formula & space group & case & theory & remark & result \\
\hline
AgNi4Sc5 & #123 & - & r²SCAN & - & interband imaginary permittivity ε″ at 0.5 eV 22; interband imaginary permittivity ε″ at 0.75 eV 17; interband imaginary permittivity ε″ at 1 eV 13; interband imaginary permittivity ε″ at 1.25 eV 9.4; interband imaginary permittivity ε″ at 1.5 eV 6.6; interband imaginary permittivity ε″ at 2 eV 6.7 \\
Au4Mg6Ba & #187 & - & r²SCAN & - & spectral reflectance R(λ) at 450 nm 69 %; spectral reflectance R(λ) at 550 nm 75 %; spectral reflectance R(λ) at 633 nm 69 %; spectral reflectance R(λ) at 650 nm 69 % \\
monoclinic gallium telluride & #12 & Te vacancy, 4i, frac. coords. 0.34 0 0.32, growth conditions minimizing the defect's E_form & r2SCAN+rVV10 with HSE06 band edges & - & E_form (EF at midgap) 1.77 eV \\
In4Ti9C6 & #194 & - & r²SCAN & - & net magnetization 0.00 Bohr magnetons per atom \\
PtRh5 & #38 & - & r²SCAN & - & ωp 6.80 eV; rms Fermi velocity ⟨v_F²⟩^(1/2) 3.87 ×10⁵ m/s; ρλ 4.56 ×10⁻¹⁶ Ω m²; ωp,min 6.23 eV; highest plasma frequency ωp in any direction 7.15 eV; product of resistivity and electron mean free path along the most favourable axis 3.85 ×10⁻¹⁶ Ω m² \\
ZrSc4Sb5 & #71 & recoil-free γ-ray resonance absorption by antimony-121 & r2SCAN+rVV10 & - & mean IS (vs. InSb) 1.40 mm/s \\
BaMo6O10 & Pnma & - & r2SCAN+U & - & ρ 6.72 g/cc; energy relative to the most stable decomposition products 171 meV per atom \\
MgCuSb & P63/mmc & - & r²SCAN & - & Cu–Sb nearest-neighbor distance 2.50 Å; Mg–Cu nearest-neighbor distance 3.13 Å \\
FeHf2P & #11 & - & r²SCAN & - & C46 15.6 GPa \\
SrHf0.5Ti0.5O3/SrZrO3 on KTaO3(001) & - & - & a dielectric-dependent hybrid+SOC & this method failed a lab check: barrier for electrons & conduction band lineup (SrZrO3 measured from SrHf0.5Ti0.5O3) 0.878 eV \\
lithium iodate & #86 & - & r²SCAN & - & conduction-band effective mass 2.40 mₑ \\
Ag2SiSe3(010) surface & #36 & - & r²SCAN & - & γ_surf 0.21 J m⁻² \\